orthorhombic PbO, sulfur replacing oxygen by r2SCAN+rVV10 with HSE06 band edges (remark: further charges may be stable) => transition level ε(4+/2+) measured from the VBM 0.45 eV, transition level ε(4+/2+) measured down from the CBM 2.51 eV, transition level ε(2+/0) measured from the VBM 0.88 eV, transition level ε(2+/0) measured down from the CBM 2.08 eV
tetragonal Ga5N4As (I-4m2), on the lattice of Al5N4As by HSE12s => electronic DOS in a window of about ±0.2 eV centered on the Fermi energy 0.051 states/eV per atom